DFT results

r²SCAN predicts that the Y-Mg-Pd-Al compound YMgPd4Al2 (No. 166) has an energy above hull of 56 meV/atom, a cohesive energy of 4.52 eV/atom, a states at Fermi level of 0.41 per eV per atom, an unenhanced Sommerfeld coefficient of 7.84 mJ/(mol K²) and a density of 7.32 g/cm³.